At the r²SCAN level, Cs5Au2O in Cmcm shows an energy above the convex hull of 70 meV per atom, a cohesive energy per atom of 2.20 eV atom⁻¹, a density of 4.18 g/cm^3 and a formation energy per atom including spin-orbit coupling of -0.533 eV atom⁻¹.
According to r²SCAN, Sr3IO7 in Cm has an energy above the convex hull of 160 meV per atom, a cohesive energy per atom of 4.33 eV atom⁻¹, a density of 4.89 g/cm^3 and a formation energy per atom including spin-orbit coupling of -1.914 eV atom⁻¹.
At the r²SCAN+rVV10 level, RaSrMgSb₂ in Cmc2₁ shows an energy above the convex hull of 0.0 meV per atom, a cohesive energy per atom of 3.33 eV atom⁻¹, a density of 5.30 g/cm^3 and a formation energy per atom including spin-orbit coupling of -1.125 eV atom⁻¹.
At the r²SCAN+rVV10 level, BaZrCl₆ in C2/c shows an energy above the convex hull of 0.0 meV per atom, a cohesive energy per atom of 4.51 eV atom⁻¹ and a density of 3.22 g/cm^3. Experiment gives BaZrCl6 (phase not stated) a density of 3.15 g/cm³ (298 K).
At the r²SCAN+rVV10 level, C₁₀H₁₀Na₂O₈S₂ in P2₁/c shows an energy above the convex hull of 147 meV per atom, a cohesive energy per atom of 4.83 eV atom⁻¹ and a density of 1.87 g/cm^3.
At the r²SCAN+U level, Rb₂SrNp₂O₇ in I4/mmm shows an energy above the convex hull of 41 meV per atom and a density of 6.60 g/cm^3.
At the r²SCAN level, Cs₃KZn₂H₈ in P-3m1 shows an energy above the convex hull of 21 meV per atom, a cohesive energy per atom of 2.07 eV atom⁻¹ and a density of 3.32 g/cm^3.
At the r²SCAN level, LiTaO3 in P-1 shows an energy above the convex hull of 63 meV per atom, a cohesive energy per atom of 6.49 eV atom⁻¹, a density of 6.39 g/cm^3 and a formation energy per atom including spin-orbit coupling of -2.881 eV atom⁻¹. Experiment gives LiTaO3 (hexagonal, R3c) a formation enthalpy of -1419.2 kJ/mol (298 K). Experiment gives LiTaO3 (trigonal (3m), R3c) a density of 7.46 g/cm³ (single crystal).
According to r²SCAN+rVV10, C12H12ClNO2S3 in P-1 has an energy above the convex hull of 237 meV per atom, a cohesive energy per atom of 4.71 eV atom⁻¹ and a density of 1.59 g/cm^3.
At the r²SCAN level, CsBaPuO₄ in I4mm shows an energy above the convex hull of 18 meV per atom, a cohesive energy per atom of 5.30 eV atom⁻¹, a density of 7.02 g/cm^3 and a formation energy per atom including spin-orbit coupling of -2.868 eV atom⁻¹.
According to r²SCAN+U, Li2Mn3GaO8 in C2/m has an energy above the convex hull of 5 meV per atom and a density of 4.47 g/cm^3.
At the r²SCAN+rVV10 level, K₃CeDy₃Se₈ in R-3m (remark: 4f levels left out) shows an energy above the convex hull of 33 meV per atom and a density of 5.02 g/cm^3.